| compound | symmetry | system | functional | remark | net magnetic moment [μB/atom] |
|---|---|---|---|---|---|
| Yb2FeAl3 | R-3m | - | r2SCAN | - | 0.41 |
| Y6AgIn3 | P21/m, no. 11 | - | r2SCAN | - | 0.15 |
| Ti3AlN | Pm-3m | - | r2SCAN | - | 0.00 |
| PbTiF5 | C2/c, no. 15 | - | r2SCAN+U | - | 0.00 |
| fluorite-type SrCl2 | Fm-3m | - | rev-vdW-DF2 | - | 0.00 |
| BFN | P4/mmm, no. 123 | 33% unlike-species pairs, P4/mmm ordering | PBEsol | - | 0.38 |
| Ag2Zn2F7 | Fd-3m, no. 227 | - | r2SCAN | - | 0.09 |
| PdNi2Al | P4/mmm, no. 123 | uniaxial strain ε = -1% along [001] | WC | - | 0.11 |
| ScIr2Co | P4/mmm, no. 123 | - | vdW-DF2 | - | 0.14 |
| CuSiO3 | Pmma | -1.5% uniaxial strain along [010] | r2SCAN+rVV10 | not the ground state | 0.20 |
| URuSn | P-62m, no. 189 | - | r2SCAN | - | 0.00 |
| Ca16Y31AlO64 | R-3m | - | r2SCAN | - | 0.00 |
| PdSnF6 | R-3, no. 148 | - | r2SCAN | - | 0.00 |
| PdCd6 | Cmcm, no. 63 | - | r2SCAN | - | 0.00 |
| FeRh4In3 | P4/mmm, no. 123 | - | r2SCAN | - | 0.00 |
| Mn3NiPt4 | I4/mmm, no. 139 | - | r2SCAN | - | 0.00 |